S1 Se1 Zn2 (I-42d, tetragonal) / DFT (PBEsol) / formation energy from the elements -0.74 eV atom⁻¹
Ca1 N2 O8 Ti1 (C2/m, monoclinic) / DFT (PBEsol) / formation energy from the elements -1.32 eV atom⁻¹
Ni1 Pd1 Si2 (Pmn21, orthorhombic) / DFT (r2SCAN) / formation energy from the elements -0.44 eV atom⁻¹
Nb1 Pt1 Se4 (Cm, monoclinic) / r2SCAN+rVV10 / formation energy from the elements -0.62 eV atom⁻¹
Po1 Rb2 S2 Ti1 (Cmcm, orthorhombic) / r2SCAN+rVV10 / formation energy from the elements -1.41 eV atom⁻¹
PdCrSe4 (Imma) / DFT (r2SCAN) / formation energy from the elements -0.45 eV atom⁻¹
Ag3 F1 S1 Sr1 (P4/nmm, tetragonal) / DFT (r2SCAN) / formation energy from the elements -1.49 eV atom⁻¹
C11H15CrN2O10 (C2/c) / r2SCAN+rVV10 / formation energy from the elements -0.71 eV atom⁻¹
As2 Ca1 Ge1 O8 (C2/m, monoclinic) / revTPSS (remark: doubtful: it includes the strain energy of another functional's geometry) / formation energy from the elements -1.68 eV atom⁻¹
CsMg4Sb3 (P4/mmm) / DFT (r2SCAN) / formation energy from the elements -0.64 eV atom⁻¹
La2 O6 Ru1 Ti1 (P4/mmm, tetragonal) / DFT (r2SCAN) / formation energy from the elements -2.97 eV atom⁻¹
Al1 Ga3 La2 Pd4 (P-4m2, tetragonal) / DFT (r2SCAN) / formation energy from the elements -0.88 eV atom⁻¹